| Compound | Symmetry | Functional | Result |
|---|---|---|---|
| monoclinic CuO8P2V | P21/m, monoclinic | DFT (r2SCAN) | unit-cell volume 269.8 Å³; number of atoms in the cell 24 |
| trigonal PbS6Zn5 | P3m1, trigonal | PBEsol+U | conventional cell volume 243.5 Å³; number of formula units Z 1 |
| Na6ZnS4 | P63mc | DFT-PBEsol | unit cell volume 466.4 Å³; number of formula units Z 2; volume per atom 21.20 Å³ |
| cubic FeMn2Si | F-43m, cubic | DFT (r2SCAN) | conventional cell volume 180.6 Å³; number of formula units Z 4 |
| PtZn4 | Cm | DFT (r2SCAN) | unit cell volume (Z = 6) 437.1 Å³ |
| kyawthuite (BiSbO4) | C2/c | DFT-PBEsol | cell volume V 313.5 Å³; number of atoms in the cell 24 |
| tetragonal CuRh4Sb3Sr2 | P-4m2, tetragonal | DFT (r2SCAN) | unit cell volume 209.4 Å³; number of atoms in the cell 10 |
| tetragonal InLiSe | P4/mmm, tetragonal | MACE-MPA-0 (machine-learned potential) | volume of the conventional unit cell (Z = 1) 79.05 Å³ |
| monoclinic La3Sn2Tl4 | C2/m, monoclinic | DFT (r2SCAN) | unit-cell volume 553.3 Å³; number of atoms in the cell 18 |
| cubic N6WZr3 | Ia-3, cubic | r²SCANh | unit cell volume 992.8 Å³; number of atoms in the cell 80; volume per atom 12.41 Å³ |
| monoclinic N2ScY | C2/m, monoclinic | SevenNet-l3i5 (machine-learned potential) | cell volume (Z = 6) 317.2 Å³ |
| Cs2PbSnI6 | R3 | hybrid DFT (HSE06) | unit cell volume (hexagonal axes) 1635 Å³; number of formula units Z 3 |
| rhombohedral MoTi | R-3m, rhombohedral | DFT (LDA) | unit cell volume (hexagonal axes) 91.57 Å³; number of atoms in the cell 6 |
| ZrSSe | P63mc | vdW-DF-cx | cell volume 143.1 Å³; number of formula units Z 2; volume per atom 23.84 Å³ |
| rhombohedral Au3S3SeTa | R3m, rhombohedral | hybrid DFT (HSE06) | conventional cell volume (hexagonal axes) 646.7 Å³; number of atoms in the cell 24 |
| BaAgCuSe2 | Cmme | r²SCAN+rVV10 | conventional cell volume (Z = 4) 478.6 Å³ |
| GeSn2S3Se3 | P3m1 | PBE+D3(BJ) | volume of the conventional unit cell (Z = 1) 206.4 Å³; volume per atom 22.93 Å³ |
| γ''-NbNi3 | - | PET-MAD-S 1.6 (machine-learned potential) | cell volume V 96.40 Å³; number of formula units Z 2 |
| SrZn2P2 | I4/mmm | DFT-PBEsol | conventional cell volume (10 atoms) 193.2 Å³ |
| Ag3InGa2O6 | C2/m | PET-OMAD-S (machine-learned potential) | unit cell volume (24 atoms) 306.6 Å³; volume per atom 12.77 Å³ |
| Sc3Mn2Ga6 | Pnma | DFT (r2SCAN) | unit cell volume 738.3 Å³; number of formula units Z 4 |
| hexagonal Mn3Pt | P63/mmc, hexagonal | DFT (r2SCAN) | unit cell volume (Z = 2) 93.16 Å³ |
| orthorhombic CaSrTl | Pnma, orthorhombic | DFT-PBEsol | unit cell volume 415.2 Å³; number of formula units Z 4; volume per atom 34.60 Å³ |
| rhombohedral AgIr2Y4 | R-3m, rhombohedral | DFT (r2SCAN) | unit-cell volume (hexagonal axes) 491.0 Å³; number of formula units Z 3 |
| tetragonal ordered Ga0.2Al0.8As0.4P0.6 | I-4m2, tetragonal | PET-OMAD-S (machine-learned potential) | volume of the conventional unit cell 427.1 Å³; number of atoms in the cell 20; volume per atom 21.36 Å³ |
| orthorhombic C2IrN2Zn | Cmcm, orthorhombic | DFT (r2SCAN) | unit-cell volume (24 atoms) 381.8 Å³ |
| trigonal gadolinium oxycarbodiimide | P-3m1, trigonal | r²SCAN+rVV10 | volume of the unit cell 100.7 Å³; number of formula units Z 1 |
| hexagonal As3In2PtSr2 | P-6m2, hexagonal | r²SCAN+rVV10 | unit-cell volume (Z = 1) 211.1 Å³; volume per atom 26.39 Å³ |
| rhombohedral COZr2 | R-3m, rhombohedral | SevenNet-l3i5 (machine-learned potential) | cell volume (hexagonal axes, Z = 3) 154.8 Å³ |
| 15R-carborundum | R3m, rhombohedral | DFT-PBEsol | unit cell volume (hexagonal axes) 310.5 Å³; number of formula units Z 15 |
| tetragonal CaGa2N4Si | I-42m, tetragonal | r²SCAN+D3(BJ) | conventional cell volume 184.5 Å³; number of formula units Z 2 |
| cubic nickel ditelluride | Pa-3, cubic | DFT (r2SCAN) | unit-cell volume 261.2 Å³; number of atoms in the cell 12; volume per atom 21.77 Å³ |